Calculated properties

We ran DFT-r2SCAN on Sc8Ga2Bi in C2/m and found that its largest spin moment within a sphere is 0.30 μB. We ran DFT-r2SCAN on NpCo2Ge2 in I4/mmm and found that its largest spin moment within a sphere is 3.63 μB. We ran DFT-r2SCAN on Ca2RhIr3 in R-3m and found that its largest spin moment within a sphere is 0.19 μB. We ran DFT-r2SCAN on La3CmO4Cl4 in Pmm2 and found that its largest spin moment within a sphere is 6.37 μB. When FeRh3 in I4/mmm is calculated with DFT-r2SCAN, the largest spin moment within a sphere is 3.33 μB. When bartelkeite (PbFeGe₃O₇(OH)₂·H₂O) is calculated with r2SCAN+U, the largest spin moment within a sphere is 3.45 μB and the best other order less best altermagnet is -2.3 meV per magnetic atom. When Cs₃Ba₂USe₆ in C2/m is calculated with r2SCAN+rVV10, the largest spin moment within a sphere is 1.35 μB. We ran r2SCAN+U on BaCoF₅ in P2₁2₁2₁ and found that its largest spin moment within a sphere is 3.09 μB, its mean spin splitting in the top 1 eV of filled states is 0.010 eV, its mean spin splitting in the bottom 1 eV of empty states is 0.002 eV and its best other order less best altermagnet is 0.0 meV per magnetic atom. When Sc₃CrC₄ in Immm is calculated with DFT-r2SCAN, the largest spin moment within a sphere is 2.26 μB. We ran DFT-r2SCAN on Sr₂Mn₃Bi₂O₂ in I4/mmm and found that its largest spin moment within a sphere is 4.13 μB. When Cr₂IrC in P6₃/mmc is calculated with DFT-r2SCAN, the largest spin moment within a sphere is 1.48 μB and the best other order less best altermagnet is -100 meV per magnetic atom. We ran r2SCAN+U on GeVO₄ in I4₁md and found that its largest spin moment within a sphere is 0.82 μB and its best other order less best altermagnet is -3.3 meV per magnetic atom. When V3Al in Pm-3n is calculated with DFT-r2SCAN, the largest spin moment within a sphere is 1.17 μB. We ran DFT-r2SCAN on Ti₂CoIr₉ in P4/mmm and found that its largest spin moment within a sphere is 2.16 μB. We ran r2SCAN+rVV10 on beta-technetium trichloride and found that its largest spin moment within a sphere is 0.71 μB. When Na₆(PF₆)F₆ in P1̄ is calculated with DFT-r2SCAN, the largest spin moment within a sphere is 0.43 μB.